1. monoclinic LaAlSeS (Pm, No. 6): HSE06 unit cell volume (Z = 2) 185.1 Å³
2. tetragonal KLiZnO2 (I-4m2, No. 119): r²SCAN unit cell volume (Z = 2) 131.7 Å³